MgBr2 on In2Se3-oct by HSE06 with r2SCAN's spin-orbit shift -> calculated bandgap of the bottom layer 1.50 eV, calculated bandgap of the top layer 5.90 eV